First-principles data

formula & symmetry & functional & result \\
\hline
trigonal Ni5 Pd4 Zr3 & P-3m1 & r2SCAN meta-GGA & conventional cell volume 516.2 Å³; number of formula units Z 3; volume per atom 14.34 Å³ \\
CsRhSe2 & R3m & r2SCAN meta-GGA & conventional cell volume (hexagonal axes, Z = 3) 307.9 Å³ \\
orthorhombic S1 Se2 Y2 & Immm & r2SCAN+rVV10 & conventional cell volume (10 atoms) 274.5 Å³ \\
monoclinic diarsenic tritelluride & - & HSE06+D3 & conventional cell volume 531.4 Å³; number of atoms in the cell 20 \\
RbTi6N8 & P21/m & r2SCAN meta-GGA & conventional cell volume 372.9 Å³; number of atoms in the cell 30 \\
BaCo2Ge2 & I4/mmm & r2SCAN meta-GGA & conventional cell volume 202.1 Å³; number of atoms in the cell 10 \\
rhombohedral Cd1 Hg1 Se5 Zn3 & R3m & Stillinger-Weber (force field) & conventional cell volume (hexagonal axes) 740.7 Å³; number of formula units Z 3; volume per atom 24.69 Å³ \\
trigonal S6 Sn1 Ta1 Ti1 & P3m1 & rVV10 & conventional cell volume 189.5 Å³; number of formula units Z 1 \\
AgBi2 & P6/mmm & r2SCAN meta-GGA & conventional cell volume 84.86 Å³; number of atoms in the cell 3; volume per atom 28.29 Å³ \\
monoclinic O4 Ta1 Ti1 & P2/c & MACE-MPA-0 (machine-learned potential) & conventional cell volume 136.5 Å³; number of atoms in the cell 12 \\
tetragonal Li1 Rh2 Si2 & P4/mbm & DFT (PBE) & conventional cell volume 136.4 Å³; number of formula units Z 2; volume per atom 13.64 Å³ \\
AgLa3O5 & Pm & r2SCAN meta-GGA & conventional cell volume 325.8 Å³; number of atoms in the cell 18; volume per atom 18.10 Å³ \\
monoclinic Ba2 I5 K1 & P2_1/c & r2SCAN+rVV10 & conventional cell volume (32 atoms) 1376 Å³ \\
cubic Co1 Fe1 O6 Pb2 & Fm-3m & PET-OMat-S (machine-learned potential) & conventional cell volume 468.2 Å³; number of formula units Z 4; volume per atom 11.70 Å³ \\
Cs3Cl2Br & P-3m1 & DFT (PBEsol) & conventional cell volume 256.4 Å³; number of formula units Z 1 \\
epsilon1-tricopper germanide & Pmmn & HSE06 hybrid DFT & conventional cell volume (8 atoms) 102.0 Å³; volume per atom 12.75 Å³ \\
hexagonal Cd3 Fe1 Sm10 & P6_3/mmc & DFT (PBE) & conventional cell volume (28 atoms) 826.8 Å³ \\
monoclinic Ca2 Ge1 S4 Sn1 & P2/m & r2SCAN meta-GGA & conventional cell volume (8 atoms) 184.6 Å³ \\
orthorhombic Co1 P1 Zr1 & Pnma & DFT (PBEsol) & conventional cell volume 162.2 Å³; number of atoms in the cell 12 \\
orthorhombic Ag2 Ba1 Hf1 Se4 & I222 & r2SCAN+rVV10 & conventional cell volume (Z = 2) 442.4 Å³ \\
orthorhombic Al2 N1 P1 & Pmn2_1 & PBEsol+D3 & conventional cell volume 116.6 Å³; number of formula units Z 2 \\
trigonal Cd2 Hg1 Se3 & P3m1 & DFT-LDA & conventional cell volume 166.5 Å³; number of atoms in the cell 6; volume per atom 27.75 Å³ \\
cubic In1 La1 Sn1 Sr1 & F-43m & HSE06 hybrid DFT & conventional cell volume (16 atoms) 506.8 Å³ \\
orthorhombic C3H3S2I & Cmcm & r2SCAN+D4 & conventional cell volume 722.2 Å³; number of atoms in the cell 36 \\